MS-PBEl gives CaPd3Au2 (Cmmm) a volume of the unit cell (12 atoms) of 225.6 Å³. HISS gives Hf4Sb2AsP (P-3m1) a cell volume V (8 atoms) of 166.7 Å³ and a volume per atom of 20.84 Å³. r2SCAN meta-GGA predicts that Mg3Sn2O7 (Cmc21) has a unit cell volume of 529.4 Å³ and a number of formula units Z of 4. r2SCAN+rVV10 gives rock-salt lanthanum monosulphide (Fm-3m) a unit cell volume of 201.8 Å³ and a number of atoms in the cell of 8.